Crystal, Space group, experimental value, Method, Result
Sr2EuAsCl3, P4/mmm, -, r2SCAN+rVV10, energy above hull (E_hull) 36 meV per atom; E_coh 4.26 eV per atom; crystallographic density Dx 3.88 g/cm3
RbTlPbF6, P312, -, DFT (r2SCAN), energy above hull (E_hull) 69 meV per atom; E_coh 3.61 eV per atom; crystallographic density Dx 5.32 g/cm3; spin-orbit-corrected formation energy per atom -2.338 eV per atom
Rb2NaUBr6 (rubidium sodium uranium bromide), #14, -, r2SCAN+U, energy above hull (E_hull) 15 meV per atom; crystallographic density Dx 4.15 g/cm3
TlNi2S3 (thallium nickel sulfide), #166, -, DFT (r2SCAN), energy above hull (E_hull) 0.0 meV per atom; E_coh 3.86 eV per atom; crystallographic density Dx 5.92 g/cm3; spin-orbit-corrected formation energy per atom -0.466 eV per atom
AgBiOTe, #129, -, DFT (r2SCAN), energy above hull (E_hull) 13 meV per atom; E_coh 3.19 eV per atom; crystallographic density Dx 9.00 g/cm3; spin-orbit-corrected formation energy per atom -0.515 eV per atom
SiO2, #46, "SiO2 (amorphous, fused quartz): density 2200 kg/m³ (298 K); SiO2 (quartz, P3121): cohesive energy 434 kcal/mol", DFT (r2SCAN), energy above hull (E_hull) 17 meV per atom; E_coh 6.45 eV per atom; crystallographic density Dx 1.86 g/cm3
Tl2AsCl5, I4mm, -, r2SCAN+rVV10, energy above hull (E_hull) 25 meV per atom; E_coh 2.83 eV per atom; crystallographic density Dx 4.85 g/cm3; spin-orbit-corrected formation energy per atom -0.996 eV per atom
KBa4Ti5O14F, P4/mmm, -, DFT (r2SCAN), energy above hull (E_hull) 27 meV per atom; E_coh 6.26 eV per atom; crystallographic density Dx 5.62 g/cm3
Na2SrCl4 (sodium strontium chloride), #63, -, r2SCAN+rVV10, energy above hull (E_hull) 29 meV per atom; E_coh 3.81 eV per atom; crystallographic density Dx 2.70 g/cm3
C13H16AgClN2, #2, -, r2SCAN+rVV10, energy above hull (E_hull) 175 meV per atom; E_coh 4.68 eV per atom; crystallographic density Dx 1.77 g/cm3
RuMo2Se4 (ruthenium molybdenum selenide), #1, -, DFT (r2SCAN), energy above hull (E_hull) 48 meV per atom; E_coh 4.58 eV per atom; crystallographic density Dx 6.65 g/cm3
K(HF)(H2PO4), P21/c, -, DFT (r2SCAN), energy above hull (E_hull) 0.0 meV per atom; E_coh 4.27 eV per atom; crystallographic density Dx 2.20 g/cm3
Fr2AuI5 (francium gold iodide), #107, -, r2SCAN+rVV10, energy above hull (E_hull) 37 meV per atom; crystallographic density Dx 5.66 g/cm3; spin-orbit-corrected formation energy per atom -0.905 eV per atom
C21H12OS2, #13, -, r2SCAN+rVV10, energy above hull (E_hull) 214 meV per atom; E_coh 5.49 eV per atom; crystallographic density Dx 1.56 g/cm3